Computed values

ordered Ga0.75Al0.25P [I-42m], Ga-on-Al antisite defect, in the growth that favours it most / r²SCAN with HSE06 band edges / defect formation energy E^f for a mid-gap Fermi level: -0.01 eV
10H-ZnS, interstitial H atom, in the growth that favours it most / r²SCAN with HSE06 band edges / defect formation energy E^f for a mid-gap Fermi level: 2.09 eV
ordered Cd0.75Zn0.25Te [P-43m], interstitial H atom, in the growth that favours it most / r²SCAN+rVV10 with HSE06 band edges / defect formation energy E^f for a mid-gap Fermi level: 1.95 eV
MgHg2CdTe4 [I-42m], Mg vacancy, in the growth that favours it most / r²SCAN+rVV10 with HSE06 band edges (remark: further charges may be stable) / defect formation energy E^f for a mid-gap Fermi level: 1.06 eV
Ag2HgSnTe3S [Cm], Te vacancy, site 2a at 0.64 0 0.19, in the growth that favours it most / r²SCAN+rVV10 with HSE06 band edges (remark: further charges may be stable) / defect formation energy E^f for a mid-gap Fermi level: 1.32 eV
β-SrNH, O substituting for N, in the growth that favours it most / r²SCAN with HSE06 band edges / defect formation energy E^f for a mid-gap Fermi level: 1.14 eV
MgSiAsP [Cc], P vacancy, in the growth that favours it most / r²SCAN with HSE06 band edges (remark: further charges may be stable) / defect formation energy E^f for a mid-gap Fermi level: 2.77 eV
YAG (Al5Y3O12), Ta substituting for Y, in the growth that favours it most / r²SCAN with HSE06 band edges / defect formation energy E^f for a mid-gap Fermi level: 0.10 eV
HfScCuSe4 [Imma], Al substituting for Hf, in the growth that favours it most / r²SCAN with HSE06 band edges / defect formation energy E^f for a mid-gap Fermi level: 0.58 eV
LaPS [Pnma], La vacancy, site 4c at 0.48 0.25 0.85, in the growth that favours it most / r²SCAN with HSE06 band edges (remark: further charges may be stable) / defect formation energy E^f for a mid-gap Fermi level: 2.46 eV
AgBS2 [R3c], interstitial H, in the growth that favours it most / r²SCAN with HSE06 band edges / defect formation energy E^f for a mid-gap Fermi level: 1.18 eV
La2O6S [C2/c], Mg substituting for La, in the growth that favours it most / r²SCAN with HSE06 band edges / defect formation energy E^f for a mid-gap Fermi level: 0.54 eV
CaGeSiO5 [C2/c], interstitial H atom, in the growth that favours it most / r²SCAN with HSE06 band edges (remark: further charges may be stable) / defect formation energy E^f for a mid-gap Fermi level: 0.93 eV
CuSrSF [P4/nmm], vanadium substituting for Cu, in the growth that favours it most / r²SCAN with HSE06 band edges (remark: further charges may be stable) / defect formation energy E^f for a mid-gap Fermi level: 3.05 eV
MgGeTeO6 [P-31c], Te monovacancy, in equilibrium with the phases into which the crystal would decompose / r²SCAN with HSE06 band edges (remark: further charges may be stable) / defect formation energy E^f for a mid-gap Fermi level: 10.19 eV
Ba2GeSb4S10 [P4_2/mbc], Te substituting for Sb, site 8h at 0.13 0.41 0, in the growth that favours it most / r²SCAN+rVV10 with HSE06 band edges (remark: further charges may be stable) / defect formation energy E^f for a mid-gap Fermi level: 0.35 eV
BiSnBS4 [P21], Be on B's site, in the growth that favours it most / r²SCAN+rVV10 with HSE06 band edges (remark: further charges may be stable) / defect formation energy E^f for a mid-gap Fermi level: 1.01 eV
Al2Se3 [Cc], Ti substituting for Al, site 4a at 0 0.07 0, in the growth that favours it most / r²SCAN with HSE06 band edges / defect formation energy E^f for a mid-gap Fermi level: 0.75 eV
SrSiN2 [P2_1/c], La substituting for Sr, in the growth that favours it most / r²SCAN with HSE06 band edges (remark: further charges may be stable) / defect formation energy E^f for a mid-gap Fermi level: -0.02 eV
stibnite Sb2S3 [Pnma], interstitial H, in the growth that favours it most / r²SCAN+rVV10 with HSE06 band edges / defect formation energy E^f for a mid-gap Fermi level: 0.84 eV
ZnMg2S3 [Cc], interstitial Mg, in the growth that favours it most / r²SCAN with HSE06 band edges (remark: further charges may be stable) / defect formation energy E^f for a mid-gap Fermi level: 1.70 eV
RbZn2HP2O8 [P-1], interstitial H, in the growth that favours it most / r²SCAN with HSE06 band edges / defect formation energy E^f for a mid-gap Fermi level: 1.22 eV
SnAl4Se7 [Pc], Mg substituting for Al, site 2a at 0.5 0.07 0.0, in the growth that favours it most / r²SCAN+rVV10 with HSE06 band edges / defect formation energy E^f for a mid-gap Fermi level: 0.27 eV
BeZn3S4 [I-42m], F substituting for S, in the growth that favours it most / r²SCAN with HSE06 band edges / defect formation energy E^f for a mid-gap Fermi level: 1.94 eV